r²SCAN gives hexagonal close-packed iridium a unit cell volume of 28.52 Å³ and a number of atoms in the cell of 2.
r²SCAN predicts that NaMg3ZnPAs2 in Pmm2 has a conventional cell volume of 181.4 Å³ and a number of formula units Z of 1.
bond-order (force field) gives zinc-blende ZnTe a volume of the unit cell of 219.1 Å³, a number of atoms in the cell of 8 and a volume per atom of 27.39 Å³.
r²SCAN predicts that Mn4FeGe3 in P-31m, No. 162 has a cell volume V of 221.8 Å³ and a number of atoms in the cell of 16.
r2SCAN+U predicts that In3WO6 in P-1 has a cell volume (20 atoms) of 253.0 Å³.
HSE06 predicts that Sc2SeS in R3m has a cell volume V (hexagonal axes) of 225.4 Å³, a number of formula units Z of 3 and a volume per atom of 18.78 Å³.
HSE06 gives GaAl5SbAs5 in P3m1 a unit cell volume of 287.4 Å³ and a number of formula units Z of 1.
PBEsol predicts that MgHfZn4 in P6/mmm, No. 191 has a volume of the conventional unit cell (6 atoms) of 97.59 Å³.
r²SCAN predicts that Ti4N5 in P-1, No. 2 has a unit cell volume (Z = 2) of 184.5 Å³.
WC gives CaLa2MnO6 in R-3 a unit cell volume (hexagonal axes, 30 atoms) of 384.4 Å³ and a volume per atom of 12.81 Å³.
PBE predicts that CoNi2B3 in Cmcm has a conventional cell volume (Z = 4) of 191.6 Å³ and a volume per atom of 7.984 Å³.
r2SCAN+SOC gives B2NSb in P3m1, No. 156 a unit cell volume of 48.27 Å³ and a number of atoms in the cell of 4.
r²SCAN gives L21 NbNi2Sn a cell volume V (Z = 4) of 232.5 Å³.
PET-OMat-S (machine-learned potential) predicts that Y4SnSbS2 in P2/m, No. 10 has a unit-cell volume (Z = 1) of 203.8 Å³.
LDA predicts that CoAl3 in P4/mmm has a cell volume V of 54.05 Å³ and a number of atoms in the cell of 4.
MACE-MPA-0 (machine-learned potential) gives NiBiIn4 in P4/mmm, No. 123 a unit cell volume (6 atoms) of 159.0 Å³.